Calculated properties

crystal; space group; functional; result
orthorhombic ScAgGeS3; #63; r2SCAN meta-GGA; atomic volume 21 Å3/atom
SnAu2SbBi2; Cm; DFT (PBEsol); heat of formation -0.1 eV/atom